First-principles data

At the r²SCAN + SOC level, La2Ta3O8S2 (Pnnm, no. 58) shows a SOC-induced valence-band spin splitting of 0.00 meV, a k-linear spin-splitting coefficient of the valence band of 0.00 eV Å, a spin-orbit-induced spin splitting in the conduction band of 0.00 meV and a spin-splitting coefficient α for conduction electrons of 0.00 eV Å.
At the r²SCAN level, Mo2Ir (P-6m2, no. 187) shows a lowest optical phonon frequency at Γ (imaginary shown as negative) of -38.27 cm⁻¹.